First-principles data

- Yb (Fm-3m): optB88-vdW compressional wave velocity vp 2.04 km/s, transverse sound velocity 1.13 km/s, Debye temp. 103 K [experimental value: Yb (fcc, Fm-3m): longitudinal speed of sound 1820 m/s; Yb (α, P63/mmc): Debye temperature 117.6 K (calorimetric, value at 0 K)]
- PdGa (P213): BEEF-vdW compressional wave velocity vp 4.30 km/s, transverse sound velocity 2.20 km/s, Debye temp. 293 K